| compound | symmetry | theory | result |
|---|---|---|---|
| cubic ordered ZnSe0.875S0.125 | F-43m | r2SCAN | rms displacement along one axis (S, 0 K) 5.0 pm; rms displacement along one axis (S, 300 K) 9.2 pm; rms displacement along one axis (Zn, 0 K) 4.8 pm; rms displacement along one axis (Zn, 300 K) 11.0 pm; rms displacement along one axis (Se, 0 K) 4.2 pm; rms displacement along one axis (Se, 300 K) 9.4 pm |
| Sr3CoIrO6 | C2/c | r2SCAN+U | mean on site force constant (Sr) 123 N/m; mean on site force constant (Co) 118 N/m; mean on site force constant (Ir) 632 N/m; mean on site force constant (O) 165 N/m |